crystal; space group; system; functional; result; experiment
V4CrCo; #123; -; DFT-r2SCAN; "E_hull 50 meV atom⁻¹; E_coh 4.54 eV atom⁻¹; total density of states (TDOS) at EF 0.75 per eV per atom; bare electronic specific heat coefficient γ 10.68 mJ/(mol K²); mass density 6.94 g/cm^3"; -
WSi; #129; -; DFT-r2SCAN; "lowest Γ-point phonon frequency excluding acoustic modes (imaginary reported as negative) 172.8 1/cm; average linear thermal expansion coefficient at room temperature 5.684 ×10⁻⁶ K⁻¹; basal-plane linear expansion coefficient α⊥ at room temperature 5.705 ×10⁻⁶ K⁻¹; CTE ∥ c at room temperature 5.644 ×10⁻⁶ K⁻¹; macroscopic Grüneisen parameter at room temperature 1.664; heat capacity Cp at room temperature 44.52 J/(mol K)"; -
EuSb2O6; #162; -; DFT-r2SCAN; "E_hull 0.0 meV atom⁻¹; E_coh 4.76 eV atom⁻¹; total density of states (TDOS) at EF 0.36 per eV per atom; bare electronic specific heat coefficient γ 7.56 mJ/(mol K²); mass density 6.30 g/cm^3; ΔHf (incl. SOC) -2.048 eV atom⁻¹"; -
Sc2CoSn2; I41/amd; -; DFT-r2SCAN; "E_hull 69 meV atom⁻¹; E_coh 4.35 eV atom⁻¹; total density of states (TDOS) at EF 0.31 per eV per atom; bare electronic specific heat coefficient γ 3.65 mJ/(mol K²); mass density 6.34 g/cm^3; ΔHf (incl. SOC) -0.494 eV atom⁻¹"; -
Sr2CuOsO6; #87; -; DFT-r2SCAN; "E_hull 14 meV atom⁻¹; E_coh 5.23 eV atom⁻¹; total density of states (TDOS) at EF 0.46 per eV per atom; bare electronic specific heat coefficient γ 10.9 mJ/(mol K²); mass density 7.11 g/cm^3; ΔHf (incl. SOC) -1.969 eV atom⁻¹"; -
Pt5Zn; #65; -; DFT-r2SCAN; "E_hull 0.0 meV atom⁻¹; E_coh 5.25 eV atom⁻¹; total density of states (TDOS) at EF 0.78 per eV per atom; bare electronic specific heat coefficient γ 11.04 mJ/(mol K²); mass density 19.28 g/cm^3; ΔHf (incl. SOC) -0.246 eV atom⁻¹"; -
Ti4O5; #87; -; PBEsol+DMFT; γel 12.177 mJ/(mol K²); -
Ca2BiF; #14; -; r2SCAN, harmonic; "band-edge frequency ratio f_upper/f_lower of the first phononic bandgap calculated with r2SCAN (1 if no gap exists) 1; vibrational zero-point energy at the r²SCAN level 31.2 meV atom⁻¹; phonon entropy at 298 K calculated with r2SCAN 144.4 J/(mol K)"; -
Ta2FeB2; P4/mbm; -; DFT-r2SCAN; "molar heat capacity at constant volume at 50 K 14.0 J/(mol K); molar heat capacity at constant volume at 100 K 44.0 J/(mol K); molar heat capacity at constant volume at 200 K 78.5 J/(mol K); molar heat capacity at constant volume at 298 K 96.5 J/(mol K); molar heat capacity at constant volume at 600 K 116.0 J/(mol K); molar heat capacity at constant volume at 1000 K 121.5 J/(mol K)"; -
Ti4S5Se2Te; P3m1; -; PBEsol+DMFT; γel 9.80 mJ/(mol K²); -
magnesium zirconate (MgZrO3); #148; -; first-order quasi-harmonic phonons in HSE06 (with r2SCAN's k-mesh correction); "mean linear thermal expansivity αV/3 at room temperature from HSE06 8.7 ×10⁻⁶ K⁻¹; mean αL (HSE06, 300–1000 K) 10.3 ×10⁻⁶ K⁻¹; HSE06 Grüneisen parameter γ at room temperature 1.42; (∂P/∂T)_V at room temperature (HSE06) 3.88 MPa/K; HSE06-calculated bulk modulus in the Reuss approximation at room temperature 146.6 GPa; isobaric molar heat capacity at room temperature using the HSE06 hybrid functional 96.5 J/(mol K)"; -
La6Bi2TeSe3; #12; -; r2SCAN+rVV10; "E_hull 26 meV atom⁻¹; E_coh 5.29 eV atom⁻¹; total density of states (TDOS) at EF 0.44 per eV per atom; bare electronic specific heat coefficient γ 12.4 mJ/(mol K²); mass density 7.06 g/cm^3; ΔHf (incl. SOC) -1.861 eV atom⁻¹"; -
CuPt-ordered Ga2PAs; R3m; -; DFT-r2SCAN; entropy at 298.15 K 113.84 J/(mol K); -
Zr2TiNb; #123; -; DFT-r2SCAN; "E_hull 98 meV atom⁻¹; E_coh 5.53 eV atom⁻¹; total density of states (TDOS) at EF 1.34 per eV per atom; bare electronic specific heat coefficient γ 12.64 mJ/(mol K²); mass density 6.44 g/cm^3"; -
Sc3Co2Ga; #123; -; PBEsol+DMFT; γel 17.490 mJ/(mol K²); -
LaGeSb; Cmcm; -; r2SCAN+rVV10; "E_hull 66 meV atom⁻¹; E_coh 4.64 eV atom⁻¹; total density of states (TDOS) at EF 0.29 per eV per atom; bare electronic specific heat coefficient γ 2.07 mJ/(mol K²); mass density 6.83 g/cm^3; ΔHf (incl. SOC) -0.949 eV atom⁻¹"; -
RhPd2In4; I4/mmm; -; DFT-r2SCAN; "E_hull 69 meV atom⁻¹; E_coh 3.79 eV atom⁻¹; total density of states (TDOS) at EF 0.51 per eV per atom; bare electronic specific heat coefficient γ 8.47 mJ/(mol K²); mass density 9.64 g/cm^3"; -
Ba4GeSI2; P2/m; -; r2SCAN+rVV10; "E_hull 15 meV atom⁻¹; E_coh 4.05 eV atom⁻¹; total density of states (TDOS) at EF 0.06 per eV per atom; bare electronic specific heat coefficient γ 1.20 mJ/(mol K²); mass density 4.67 g/cm^3; ΔHf (incl. SOC) -1.672 eV atom⁻¹"; -
Ca3Cu2Al2; #57; -; DFT-r2SCAN; "E_hull 17 meV atom⁻¹; E_coh 3.27 eV atom⁻¹; total density of states (TDOS) at EF 0.49 per eV per atom; bare electronic specific heat coefficient γ 8.05 mJ/(mol K²); mass density 3.12 g/cm^3"; -
SRO (SrRuO3); #74; -; PBEsol+DMFT; γel 38.635 mJ/(mol K²); SrRuO3 (Pnma): Sommerfeld coefficient 33 mJ/(mol K²)
ordered Mg0.75Cd0.25Te; #115; -; r2SCAN+rVV10, quasi-harmonic to first order, at constant pressure, with the electrons' part, if any; heat capacity at constant pressure at room temperature (r2SCAN) 47.4 J/(mol K); -
Ni3Se; #63; -; PBEsol+DMFT; γel 19.000 mJ/(mol K²); -
Ca2MgAg3Al4; #115; -; DFT-r2SCAN; "E_hull 93 meV atom⁻¹; E_coh 3.10 eV atom⁻¹; total density of states (TDOS) at EF 0.48 per eV per atom; bare electronic specific heat coefficient γ 11.2 mJ/(mol K²); mass density 4.20 g/cm^3"; -
HfNiSi; #62; double counting: fixed, bands: pbesol, kelvin: 600; PBEsol+DMFT at 600 K with a fixed double counting; "magnetic-ion character at the poorer band edge in DMFT, set to 0 if gapless or if a wide band determines the gap 0.00 %; electronic heat capacity coefficient by DMFT 1.2 mJ/(mol K²)"; -
Sr2RhGa6; #164; (10-10) surface, 5.2 Å slab; PBEsol+DMFT; γel 11.403 mJ/(mol K²); -
CeZr4S8; #166; -; DFT-r2SCAN; "E_hull 15 meV atom⁻¹; E_coh 5.83 eV atom⁻¹; total density of states (TDOS) at EF 0.39 per eV per atom; bare electronic specific heat coefficient γ 12.0 mJ/(mol K²); mass density 4.10 g/cm^3"; -
ScCoIn; Cmcm; -; DFT-r2SCAN; "E_hull 35 meV atom⁻¹; E_coh 4.06 eV atom⁻¹; total density of states (TDOS) at EF 0.33 per eV per atom; bare electronic specific heat coefficient γ 2.34 mJ/(mol K²); mass density 6.75 g/cm^3"; -
Ti3RhMnCo; #139; -; PBEsol+DMFT; γel 20.004 mJ/(mol K²); -
AgNbTe2; #8; -; r2SCAN+rVV10; "E_hull 93 meV atom⁻¹; E_coh 4.05 eV atom⁻¹; total density of states (TDOS) at EF 0.23 per eV per atom; bare electronic specific heat coefficient γ 2.12 mJ/(mol K²); mass density 7.72 g/cm^3; ΔHf (incl. SOC) -0.310 eV atom⁻¹"; -
Hf2Zr2NbS10; #156; -; PBEsol+DMFT; γel 8.37 mJ/(mol K²); -
YMgAl; #189; -; DFT-r2SCAN; "E_hull 0.0 meV atom⁻¹; E_coh 3.51 eV atom⁻¹; total density of states (TDOS) at EF 0.16 per eV per atom; bare electronic specific heat coefficient γ 1.11 mJ/(mol K²); mass density 3.27 g/cm^3"; -
Hf6CoBi2; #189; -; a learned potential, harmonic, on a structure that the potential relaxed and DFT didn't; "MLIP ratio of the top to the bottom of the first phonon gap (1 if gapless) 1.07; zero-point energy from a machine-learned potential 21.6 meV atom⁻¹; vibrational entropy at 298 K from a machine-learning potential 374.4 J/(mol K)"; -